Calculated properties

rhombohedral YMn₂Zn (No. 160)
functional: MACE-MPA-0 (machine-learned potential)
volume of the unit cell (hexagonal axes, Z = 3): 216.5 Å³
volume per atom: 18.04 Å³